DFT results

Cmcm scandium monosilicide (010)/Fddd scandium(III) telluride (001) interface | r²SCAN+rVV10 (remark: this method failed a lab check: work of separation) | work of separation (WoS) 0.93 J/m2
Na2PtSe2 in Cmc21 | HSE06+D3 | theoretical band gap 1.9 eV
Mg5InAl in P4/mmm | DFT-r2SCAN | electron occupation of the 5s subshell per indium atom 1.7 | barycentre of the filled part of the In 5s band referenced to the Fermi energy -5.43 eV | electron occupation of the 5p subshell per indium atom 3.3 | barycentre of the filled part of the In 5p band referenced to the Fermi energy -2.66 eV | electron occupation of the 3p subshell per aluminum atom 3.6 | barycentre of the filled part of the Al 3p band referenced to the Fermi energy -2.19 eV
WSc$_5$YO$_{12}$ in P1, #1 | DFT-PBEsol (remark: doubtful) | conduction-band effective mass 3.74 m0
palladium selenite in P2$_1$/m, #11 | r²SCAN + spin-orbit coupling (remark: The undoped crystal's own electrons and holes change the coefficient by 10 μV/K or more up to 10¹⁸ per cm³ at 900 K, and the second set's often at heavier doping and lower temperature too. Those values hang on the gap, and on giving electrons and holes the same relaxation time. r2SCAN usually makes a gap too narrow. HSE06 gives these bands a gap of 2.80 eV) | σ/τ in the direction of maximum conductivity at zero doping and T = 900 K 0.0041 ×10¹⁸ per Ω m s | undoped electrical conductivity over relaxation time along the second principal axis at 900 K 0.0038 ×10¹⁸ per Ω m s | smallest eigenvalue of the σ/τ tensor at zero doping and 900 K 0.0014 ×10¹⁸ per Ω m s
P4$_2$/nmc zinc phosphide (001)/Pnma strontium zirconate (101) heterointerface | r²SCAN+rVV10 with HSE06 band edges | hole barrier from Zn$_3$P$_2$ into SrZrO$_3$ 3.62 eV | electron barrier from SrZrO$_3$ into Zn$_3$P$_2$ -0.510 eV
UTl$_2$NaSe$_4$ in P2/m, #10 | r²SCAN+rVV10 | total magnetic moment per atom 0.0 μ_B/atom
Ca2ZnWN4 in Pmn21 | r²SCAN shifted to the HSE06 gap | long-wavelength refractive index 2.31 | ε$_∞$ 5.34 | real refractive index (589 nm) 2.41 | optical anisotropy Δn in the long-wavelength limit 0.089 | refractive-index anisotropy at 589 nm 0.121 | reciprocal dispersive power 17